{"formula": "rhombohedral ScInB₂O₆", "sg": "#148", "case": "substitutional vanadium on the Sc site, optimal growth conditions for forming the defect", "xc": "r2SCAN with HSE06 band edges", "remark": "further charges may be stable", "E_form at the VBM (q = +2) [eV]": -3.20, "E_form at the VBM (q = +1) [eV]": -2.02, "E_form at the VBM (q = 0) [eV]": 0.16, "E_form at the VBM (q = -1) [eV]": 4.57}
{"formula": "zinc-blende BeSe", "sg": "#216", "case": "Se monovacancy (V_Se), optimal growth conditions for forming the defect", "xc": "r2SCAN with HSE06 band edges", "E_form at the VBM (q = +2) [eV]": -0.26, "E_form at the VBM (q = +1) [eV]": 1.44, "E_form at the VBM (q = 0) [eV]": 3.31, "E_form at the VBM (q = -1) [eV]": 6.90, "E_form at the VBM (q = -2) [eV]": 10.31, "E_form at the VBM (q = -3) [eV]": 14.05}
{"formula": "tetragonal ordered Mg₀.₈Cd₀.₂S", "sg": "#119", "case": "Cd-on-S antisite defect (Cd_S), Wyckoff 4f, x = 0, y = 0.5, z = 0.05, most favourable chemical potentials for this defect", "xc": "r2SCAN with HSE06 band edges", "E_form at the VBM (q = -2) [eV]": 11.29}
{"formula": "Na4PbO4", "sg": "P-1", "case": "Mn on Pb's site, in the growth that favours it most", "xc": "r2SCAN with HSE06 band edges", "remark": "further charges may be stable", "E_form at the VBM (q = +3) [eV]": -2.19, "E_form at the VBM (q = +2) [eV]": -2.82, "E_form at the VBM (q = +1) [eV]": -2.52}